Fm-3m CaF2 (111) on a R-3 MgPdF6 (0001) substrate by r2SCAN+rVV10 => work of separation per unit area 0.433 J/m², shortest interfacial contact distance 1.98 Å, interface dipole (ID) -1.98 eV
Fddd TiGe2 (111) on an I4/mmm Pr2O2Te (102) substrate by r2SCAN+rVV10 (remark: this method failed a lab check: work of separation) => work of separation per unit area 0.64 J/m²
Cmcm TiSi2 (001) on a P63/mmc Ru (10-10) substrate by r2SCAN+rVV10 => work of separation per unit area 5.06 J/m², shortest interfacial contact distance 2.32 Å, work function of TiSi2 minus that of Ru -0.393 eV
P63/mmc Ti (10-10) on an Im-3m Nb (110) substrate by r2SCAN+rVV10 => work of separation per unit area 4.27 J/m², shortest interfacial contact distance 2.48 Å, work function of Ti minus that of Nb -0.824 eV
interface between Ba (110) and SiC (110) (zinc blende structure) by r2SCAN+rVV10 (remark: this method failed its lab check) => interface separation energy 2.03 J/m², work of adhesion (limited to the metal's work of cohesion) 0.80 J/m², Young's contact angle 0 degrees
Pnnm Zr2Se (010) on a P63/mmc MoTe2 (0001) substrate by r2SCAN+rVV10 (remark: this method failed a lab check: work of separation) => work of separation per unit area 1.06 J/m²
P63/mmc CaIn2P2(0001) on Fm-3m CeO2(111) by r2SCAN+rVV10 => work of separation per unit area 1.65 J/m², shortest interfacial contact distance 2.04 Å, interface dipole (ID) -0.91 eV
Im-3m Na (110) on a Fm-3m YH2 (110) substrate by r2SCAN+rVV10 => work of separation per unit area 0.741 J/m², shortest interfacial contact distance 2.28 Å, work function of Na minus that of YH2 1.13 eV
interface between Re (0001) and Pb-terminated PbTiO3 (100) (tetragonal perovskite type) by r2SCAN+rVV10 (remark: this method failed a lab check: a work of adhesion's change between two substrates) => interface separation energy 1.03 J/m², work of adhesion (limited to the metal's work of cohesion) 1.03 J/m², Young's contact angle 133 degrees
interface between CuAu (101) and Li2O (111) (antifluorite type) by r2SCAN+rVV10 (remark: this method failed a lab check: a work of adhesion's change between two substrates) => interface separation energy 0.66 J/m², work of adhesion (limited to the metal's work of cohesion) 0.66 J/m², Young's contact angle 122 degrees
P-3m1 ZrSe2 (0001) on a Pmc21 InGaN2 (010) [wurtzite (10-10)] substrate by r2SCAN+rVV10 => work of separation per unit area 0.596 J/m², shortest interfacial contact distance 2.73 Å, interface dipole (ID) 0.390 eV
I4/mmm Bi2O2Se(101) on I41/amd HfSiO4(100) by r2SCAN+rVV10 => work of separation per unit area 0.583 J/m², shortest interfacial contact distance 1.99 Å, interface dipole (ID) -1.52 eV
R-3m B6As (10-11) on an Imma Zn2SnO4 (100) [spinel (110)] substrate by r2SCAN+rVV10 => work of separation per unit area 2.25 J/m², shortest interfacial contact distance 1.43 Å, interface dipole (ID) 0.966 eV
interface between Pb (001) and Pt2Si (101) (ThH2 type) by r2SCAN+rVV10 => interface separation energy 1.72 J/m², work of adhesion (limited to the metal's work of cohesion) 0.93 J/m², Young's contact angle 0 degrees, equilibrium interfacial distance d_0 2.06 Å
F-43m CdSe (100) on a P42/nmc HgI2 (001) substrate by r2SCAN+rVV10 => work of separation per unit area 0.328 J/m², shortest interfacial contact distance 3.31 Å, interface dipole (ID) 0.632 eV
P63/mmc Mg(0001) on P-6m2 MoP(10-10) by r2SCAN+rVV10 => work of separation per unit area 2.13 J/m², shortest interfacial contact distance 2.46 Å, work function of Mg minus that of MoP -1.52 eV